TaVCo₂Sn₂ (space group #6) by HSE => calculated least direct gap 1.42 eV, calculated band gap with spin-orbit coupling 1.28 eV, calculated least direct gap with spin-orbit coupling 1.40 eV
barium monoferrite (BaFe2S4) (space group I4/m) by GW (G0W0 from r2SCAN) => calculated least direct gap 2.38 eV, calculated band gap with spin-orbit coupling 2.16 eV, quasiparticle weight at valence top 0.71, quasiparticle weight at conduction bottom 0.64